{"compound": "Au2In2CuSb", "space_group": "R3m, No. 160", "method": "DFT (PBEsol)", "density of states within about 0.2 eV of the Fermi level [states/eV per atom]": 0.361}